First-principles data

formula  space group  system  functional  remark  result
MnRu4Ge3  I4/mmm  -  vdW-DF-C09  -  mean density of states in a window of roughly ±0.4 eV centred on EF 0.470 states/eV per atom; maximum atom-resolved spin moment 3.074 μ_B
ZrIr5P  P4/mmm  Na substituting for Zr, 1 in 4  LDA  -  mean density of states in a window of roughly ±0.4 eV centred on EF 0.762 states/eV per atom
ZrTi2Sn2Se10  C2/m  -  LDA  -  mean density of states in a window of roughly ±0.4 eV centred on EF 0.282 states/eV per atom
LuSc5SiSe3S2  Cm  -  TM  -  mean density of states in a window of roughly ±0.4 eV centred on EF 0.439 states/eV per atom
Ti3Zn3N  Fd-3m  B at the N position, 1 in every 4 substituted  PBEsol  -  mean density of states in a window of roughly ±0.4 eV centred on EF 0.723 states/eV per atom
La2Ir2Ni  C2/m  -  HSE03  -  mean density of states in a window of roughly ±0.4 eV centred on EF 0.460 states/eV per atom
Ti4Zr4Bi3Sb  Amm2  -  PBEsol  -  mean density of states in a window of roughly ±0.4 eV centred on EF 1.014 states/eV per atom; max. Γ phonon freq. (computed cell) 251.0 cm⁻¹
Au3Ga3S3Te2Se  P31m  -  mTASK  -  mean density of states in a window of roughly ±0.4 eV centred on EF 0.298 states/eV per atom
BaCa3Al8  P3m1  -  PBEsol  -  mean density of states in a window of roughly ±0.4 eV centred on EF 0.503 states/eV per atom
famatinite Cu3SbS4  I-42m  -  BEEF-vdW  doubtful: the average over energy may be far from the value at the Fermi level itself, and can even change the other way  mean density of states in a window of roughly ±0.4 eV centred on EF 0.290 states/eV per atom
CsCuF3  I4/mcm  neutral H in an interstitial position, supercell of 30 atoms  r²SCAN  -  mean density of states in a window of roughly ±0.4 eV centred on EF 0.265 states/eV per atom
Sr4Pd4Au4As4BiSb3  I4mm  -  r²SCAN  -  mean density of states in a window of roughly ±0.4 eV centred on EF 0.402 states/eV per atom; mixing enthalpy with respect to P4/nmm SrPdAuAsSb and P4/nmm SrPdAuAsBi -2.518 meV/atom
CrMoP2  P-3m1  3 + 3 superlattice  HSEsol  -  mean density of states in a window of roughly ±0.4 eV centred on EF 0.328 states/eV per atom
Sc2Ag2AlGa  Amm2  -  r2SCAN+rVV10  -  mean density of states in a window of roughly ±0.4 eV centred on EF 0.603 states/eV per atom
Hf3Zr2Nb2N7  R3m  Sn at the Hf position (site 2 of 3), 16.7% Sn-doped  r²SCAN  -  mean density of states in a window of roughly ±0.4 eV centred on EF 0.290 states/eV per atom
LaW2Ge2C  P4/mmm  -  rev-vdW-DF2  -  mean density of states in a window of roughly ±0.4 eV centred on EF 0.473 states/eV per atom
Ag3GaBi3S8  R-3m  -  HSEsol  -  mean density of states in a window of roughly ±0.4 eV centred on EF 0.231 states/eV per atom
Zr5CdPb3  P63/mcm  biaxially strained by +0.5% in the (0001) plane  mTASK  -  mean density of states in a window of roughly ±0.4 eV centred on EF 0.656 states/eV per atom
Ce4Mn4SiGe3  I4mm  -  PBEsol  -  mean density of states in a window of roughly ±0.4 eV centred on EF 2.066 states/eV per atom
CoMgIn3  Pm-3m  -  r²SCAN  -  mean density of states in a window of roughly ±0.4 eV centred on EF 0.469 states/eV per atom
TaFeAs  Pnma  Sc substituting for Ta, 1 in 8  LDA  -  mean density of states in a window of roughly ±0.4 eV centred on EF 0.631 states/eV per atom
Y5Rh2Sn  Fmmm  -  r²SCAN  -  mean density of states in a window of roughly ±0.4 eV centred on EF 0.878 states/eV per atom
Sr2PtI  P21/m  -  WC  -  mean density of states in a window of roughly ±0.4 eV centred on EF 0.406 states/eV per atom
Pt2Pd2Ni2AlGa  Pmmm  (2+2) SL  HISS  doubtful: the k-mesh, or the interpolation on it, may be too coarse  mean density of states in a window of roughly ±0.4 eV centred on EF 0.186 states/eV per atom; electron spin polarization in an energy window around EF -7.41 %